Simulation summary

AlIn3As2Sb2 [Fmm2] by PET-OMAD-S+D3(BJ) (machine-learned potential) -> cell volume V 923.3 Å³, number of formula units Z 4
Bi2MgMnO6 [R3] by r2SCAN+U -> cell volume V (hexagonal axes) 358.8 Å³, number of atoms in the cell 30